Simulation summary

HSE06 + spin-orbit coupling gives Ta2Co2AlSb (I-42d) an intrinsic a-axis conductivity normalised by the relaxation time τ at 600 K of 2.7e-05 ×10¹⁸ per Ω m s, an intrinsic a-axis conductivity normalised by the relaxation time τ at 900 K of 0.0039 ×10¹⁸ per Ω m s, an intrinsic electrical conductivity in the c direction divided by the relaxation time at 600 K of 1.8e-05 ×10¹⁸ per Ω m s and an intrinsic electrical conductivity in the c direction divided by the relaxation time at 900 K of 0.0028 ×10¹⁸ per Ω m s.
HSE06 + spin-orbit coupling predicts that AgSn₂As₃ (Cc) has an undoped electrical conductivity over relaxation time along the best-conducting direction at room temperature of 1.1 ×10¹⁸ per Ω m s, an undoped electrical conductivity over relaxation time along the best-conducting direction at 600 K of 3.6 ×10¹⁸ per Ω m s, an undoped electrical conductivity over relaxation time along the best-conducting direction at 900 K of 7.0 ×10¹⁸ per Ω m s, a σ/τ (no doping, second principal direction, T = 300 K) of 0.35 ×10¹⁸ per Ω m s, a σ/τ (no doping, second principal direction, T = 600 K) of 1.4 ×10¹⁸ per Ω m s and a σ/τ (no doping, second principal direction, T = 900 K) of 3.1 ×10¹⁸ per Ω m s.
r2SCAN + spin-orbit coupling predicts that Ag₆MgF₈ (R-3) (remark: The undoped crystal's own electrons and holes change the coefficient by 10 μV/K or more up to 10¹⁸ per cm³ at 600 K and up to 10²⁰ at 900 K, and the second set's often at heavier doping and lower temperature too. Those values, of which some even have their sign reversed, hang on the gap, and on giving electrons and holes the same relaxation time. r2SCAN usually makes a gap too narrow. HSE06 gives these bands a gap of 2.28 eV; The holes are so heavy that they may hop rather than move in bands, which the calculation assumes) has an electrical conductivity per relaxation time σ/τ of the undoped material at 600 K of 0.0020 ×10¹⁸ per Ω m s and an electrical conductivity per relaxation time σ/τ of the undoped material at 900 K of 0.076 ×10¹⁸ per Ω m s.
r2SCAN + spin-orbit coupling predicts that Ag₂HgSnSeS₃ (Cm) (remark: The undoped crystal's own electrons and holes change the coefficient by 10 μV/K or more up to 10¹⁸ per cm³ at 300 K, up to 10¹⁹ at 600 K and up to 10²⁰ at 900 K, and the second set's often at heavier doping and lower temperature too. Those values, of which some even have their sign reversed, hang on the gap, and on giving electrons and holes the same relaxation time. r2SCAN usually makes a gap too narrow. HSE06 gives these bands a gap of 0.83 eV) has an electrical conductivity per relaxation time σ/τ of the undoped material at room temperature of 0.022 ×10¹⁸ per Ω m s, an electrical conductivity per relaxation time σ/τ of the undoped material at 600 K of 0.46 ×10¹⁸ per Ω m s and an electrical conductivity per relaxation time σ/τ of the undoped material at 900 K of 1.5 ×10¹⁸ per Ω m s.
r2SCAN + spin-orbit coupling gives Cd₂Sn₂As₃P (C2) (remark: The undoped crystal's own electrons and holes change the coefficient by 10 μV/K or more up to 10¹⁸ per cm³ at 300 K, up to 10¹⁹ at 600 K and up to 10¹⁹ at 900 K, and the second set's often at heavier doping and lower temperature too. Those values, of which some even have their sign reversed, hang on the gap, and on giving electrons and holes the same relaxation time. r2SCAN usually makes a gap too narrow. HSE06 gives these bands a gap of 0.50 eV) an electrical conductivity per relaxation time σ/τ of the undoped material at room temperature of 0.037 ×10¹⁸ per Ω m s, an electrical conductivity per relaxation time σ/τ of the undoped material at 600 K of 0.41 ×10¹⁸ per Ω m s and an electrical conductivity per relaxation time σ/τ of the undoped material at 900 K of 1.1 ×10¹⁸ per Ω m s.
HSE06 + spin-orbit coupling gives Ca4GeP4 (P42/nmc) an electrical conductivity per relaxation time σ/τ of the undoped material at 600 K of 0.0024 ×10¹⁸ per Ω m s and an electrical conductivity per relaxation time σ/τ of the undoped material at 900 K of 0.058 ×10¹⁸ per Ω m s.
HSE06 + spin-orbit coupling gives InSe (I4/mmm) an electrical conductivity per relaxation time σ/τ of the undoped material at room temperature of 0.26 ×10¹⁸ per Ω m s, an electrical conductivity per relaxation time σ/τ of the undoped material at 600 K of 2.5 ×10¹⁸ per Ω m s and an electrical conductivity per relaxation time σ/τ of the undoped material at 900 K of 6.7 ×10¹⁸ per Ω m s.
r2SCAN + spin-orbit coupling predicts that In₃GaN₄ (Cm) (remark: The undoped crystal's own electrons and holes change the coefficient by 10 μV/K or more up to 10¹⁹ per cm³ at 600 K and up to 10²⁰ at 900 K, and the second set's often at heavier doping and lower temperature too. Those values, of which some even have their sign reversed, hang on the gap, and on giving electrons and holes the same relaxation time. r2SCAN usually makes a gap too narrow. HSE06 gives these bands a gap of 1.02 eV) has a σ3/τ (undoped, 300 K) of 0.0027 ×10¹⁸ per Ω m s, a σ3/τ (undoped, 600 K) of 0.19 ×10¹⁸ per Ω m s and a σ3/τ (undoped, 900 K) of 0.88 ×10¹⁸ per Ω m s.
r2SCAN + spin-orbit coupling gives TiMo₂Se₄S₂ (P3m1) (remark: The undoped crystal's own electrons and holes change the coefficient by 10 μV/K or more up to 10²⁰ per cm³ at 300 K, up to 10²⁰ at 600 K and up to 10²¹ at 900 K, and the second set's often at heavier doping and lower temperature too. Those values, of which some even have their sign reversed, hang on the overlap, and on giving electrons and holes the same relaxation time. r2SCAN can close a real gap. HSE06 gives these bands a gap of 0.05 eV) an electrical conductivity per relaxation time σ/τ of the undoped material at room temperature of 8.8 ×10¹⁸ per Ω m s, an electrical conductivity per relaxation time σ/τ of the undoped material at 600 K of 12 ×10¹⁸ per Ω m s and an electrical conductivity per relaxation time σ/τ of the undoped material at 900 K of 17 ×10¹⁸ per Ω m s.
r2SCAN + spin-orbit coupling predicts that W₇MoSe₁₆ (P-6m2) (remark: The undoped crystal's own electrons and holes change the coefficient by 10 μV/K or more up to 10¹⁸ per cm³ at 900 K, and the second set's often at heavier doping and lower temperature too. Those values hang on the gap, and on giving electrons and holes the same relaxation time. r2SCAN usually makes a gap too narrow. HSE06 gives these bands a gap of 1.40 eV) has an intrinsic a-axis conductivity normalised by the relaxation time τ at 600 K of 0.00032 ×10¹⁸ per Ω m s, an intrinsic a-axis conductivity normalised by the relaxation time τ at 900 K of 0.020 ×10¹⁸ per Ω m s, an intrinsic electrical conductivity in the c direction divided by the relaxation time at 600 K of 0.00027 ×10¹⁸ per Ω m s and an intrinsic electrical conductivity in the c direction divided by the relaxation time at 900 K of 0.013 ×10¹⁸ per Ω m s.
r2SCAN + spin-orbit coupling gives NbPtGa (F-43m) (remark: The undoped crystal's own electrons and holes change the coefficient by 10 μV/K or more up to 10¹⁸ per cm³ at 600 K and up to 10¹⁹ at 900 K, and the second set's often at heavier doping and lower temperature too. Those values hang on the gap, and on giving electrons and holes the same relaxation time. HSE06 gives these bands a gap of 0.92 eV) an electrical conductivity per relaxation time σ/τ of the undoped material at room temperature of 2.7e-05 ×10¹⁸ per Ω m s, an electrical conductivity per relaxation time σ/τ of the undoped material at 600 K of 0.029 ×10¹⁸ per Ω m s and an electrical conductivity per relaxation time σ/τ of the undoped material at 900 K of 0.40 ×10¹⁸ per Ω m s.
HSE06 + spin-orbit coupling predicts that InAlSb2 (P-4m2) has an intrinsic a-axis conductivity normalised by the relaxation time τ at 600 K of 0.00014 ×10¹⁸ per Ω m s, an intrinsic a-axis conductivity normalised by the relaxation time τ at 900 K of 0.0089 ×10¹⁸ per Ω m s, an intrinsic electrical conductivity in the c direction divided by the relaxation time at 600 K of 0.00012 ×10¹⁸ per Ω m s and an intrinsic electrical conductivity in the c direction divided by the relaxation time at 900 K of 0.0077 ×10¹⁸ per Ω m s.